orthorhombic RuSbTe (Pmn21)
functional: DFT-r2SCAN
density of states at the Fermi energy including spin-orbit interaction: 0.48 per eV per atom

tetragonal Ta4SiP (P4/mcc)
functional: DFT-r2SCAN
density of states at the Fermi energy including spin-orbit interaction: 0.64 per eV per atom
cohesive energy E_c including the spin-orbit interaction: 7.01 eV per atom

Y5HfIr6 (Cmmm)
functional: DFT-r2SCAN
density of states at the Fermi energy including spin-orbit interaction: 0.36 per eV per atom
cohesive energy E_c including the spin-orbit interaction: 6.26 eV per atom

Ba3Pt7Ag2 (R-3m)
functional: DFT-r2SCAN
density of states at the Fermi energy including spin-orbit interaction: 0.43 per eV per atom

orthorhombic Ti3BBi (Cmcm)
functional: DFT-r2SCAN
density of states at the Fermi energy including spin-orbit interaction: 0.66 per eV per atom

orthorhombic ScCo2Sn2 (Pmmn)
functional: DFT-r2SCAN
density of states at the Fermi energy including spin-orbit interaction: 0.54 per eV per atom

tetragonal V4Pd5Pt4 (I4/m)
functional: DFT-r2SCAN
density of states at the Fermi energy including spin-orbit interaction: 0.78 per eV per atom

triclinic Ac2AgOsO8 (P-1)
functional: DFT-r2SCAN
density of states at the Fermi energy including spin-orbit interaction: 0.20 per eV per atom